First-principles data

## CsCl-type CsI (Pm-3m)
revTPSS results
cell volume V (2 atoms): 98.14 Å³

## tetragonal Ruddlesden-Popper Sr3Hf2O7
PBEsol results
cell volume V: 346.9 Å³
number of atoms in the cell: 24

## Au2 Sr1 (Fd-3m, no. 227)
MS-PBEl results
unit cell volume: 546.1 Å³
number of atoms in the cell: 24

## O5 Sb1 Sr1 V1 (P-1, no. 2)
PBEsol results
unit cell volume (Z = 2): 246.4 Å³
volume per atom: 15.40 Å³

## Li2 Nb1 O7 Sr1 Ta1 (Cmmm, no. 65)
SevenNet-l3i5 (machine-learned potential) results
volume of the unit cell (48 atoms): 591.8 Å³

## Al2 Mg1 Te4 (P-42m, no. 111)
r²SCAN results
unit cell volume: 228.6 Å³
number of formula units Z: 1

## Tl2CdMoF6 (Fm-3m)
r²SCAN+U results
unit-cell volume (Z = 4): 692.8 Å³

## Zr3AlC2 MAX phase
r²SCAN results
volume of the conventional unit cell (12 atoms): 192.1 Å³
volume per atom: 16.00 Å³

## orthorhombic PtSi (Pnma)
PET-OMAD-S (machine-learned potential) results
unit-cell volume: 119.0 Å³
number of atoms in the cell: 8

## Ba1 N3 Ru1 (C2/m, no. 12)
PBEsol results
volume of the unit cell (20 atoms): 384.3 Å³
volume per atom: 19.22 Å³

## ordered In0.75Ga0.25N (Cm, no. 8)
LDA results
conventional cell volume: 227.2 Å³
number of atoms in the cell: 16

## Al7CrW12O48 (P1)
r²SCAN results
cell volume (Z = 1): 1053 Å³